First-principles data

| compound | space group | method | remark | result |
|---|---|---|---|---|
| titanium dioxide-II | Pbcn | LDA | - | volume of the unit cell 118.5 Å³; number of formula units Z 4 |
| Sr$_2$AgZrSe$_5$ | Cmc2$_1$ | r2SCAN+rVV10 | - | cell volume 920.5 Å³; number of atoms in the cell 36 |
| WMoO6 | Amm2 | r2SCAN | - | volume of the conventional unit cell 225.6 Å³; number of formula units Z 2 |
| W18O49 | P2/m | PBE+D3 | - | volume of the conventional unit cell 894.4 Å³; number of atoms in the cell 67 |
| Rb$_3$Co$_3$F$_{14}$ | C2/m | r2SCAN+U | - | unit cell volume (40 atoms) 624.0 Å³ |
| V$_5$Si | Cmmm | PET-OMAD-S (machine-learned potential) | - | conventional cell volume (12 atoms) 152.6 Å³; volume per atom 12.71 Å³ |
| Ba$_4$SbAs | P4/mmm | PBEsol | - | volume of the conventional unit cell 247.2 Å³; number of formula units Z 1 |
| Zr2N2ClI | Pmm2 | rev-vdW-DF2 | - | unit cell volume 132.3 Å³; number of formula units Z 1 |
| xenon (Xe) | Im$\bar{3}$m | HSE06+D3 | - | cell volume (2 atoms) 146.1 Å³ |
| Ti$_3$ZnAl$_2$ | P4/mmm | PBEsol | - | conventional cell volume (Z = 1) 92.61 Å³ |
| YPd$_2$Zn | Fm$\bar{3}$m | r2SCAN | - | cell volume V (16 atoms) 283.3 Å³ |
| AuNi$_3$In$_2$ | P$\bar{6}$m2 | RPBE | - | cell volume V 106.4 Å³; number of atoms in the cell 6 |
| Mg$_2$MoSe$_3$ | P4/nmm | r2SCAN+rVV10 | - | cell volume V (12 atoms) 251.5 Å³; volume per atom 20.96 Å³ |
| LiSr2MnH6 | Fm-3m, no. 225 | r2SCANh | - | cell volume V (Z = 4) 416.0 Å³ |
| magnetite (Fe3O4) | Fd-3m | PBEsol | - | unit cell volume (Z = 8) 564.9 Å³ |
| CoZnTe$_2$ | R3m | PBEsol | - | volume of the conventional unit cell (hexagonal axes) 299.7 Å³; number of atoms in the cell 12 |
| molybdenum trioxide (MoO$_3$) | P31m | r2SCAN | - | unit cell volume (12 atoms) 184.3 Å³; volume per atom 15.36 Å³ |
| AuCrO$_2$ | P6$_3$/mmc | HISS | not the ground state | unit cell volume (Z = 2) 95.49 Å³; volume per atom 11.94 Å³ |
| BaZrSn$_2$O$_7$ | C2 | r2SCAN | - | unit cell volume (Z = 2) 354.5 Å³; volume per atom 16.11 Å³ |
| Ba$_6$Sr$_6$Pb$_4$S$_3$O | Fmm2 | PBE | - | volume of the conventional unit cell 3077 Å³; number of formula units Z 4; volume per atom 38.47 Å³ |
| TiNbB$_2$ | Amm2 | PBE | - | unit cell volume 88.39 Å³; number of formula units Z 2; volume per atom 11.05 Å³ |
| Ca$_4$Bi$_2$O | I4/mmm | r2SCAN | - | cell volume (14 atoms) 371.8 Å³ |
| PCl5 | I4/m | r2SCAN+D4 | - | cell volume 904.3 Å³; number of atoms in the cell 36 |
| In$_4$PAs$_3$ | Amm2 | r2SCAN | - | unit cell volume (16 atoms) 444.5 Å³ |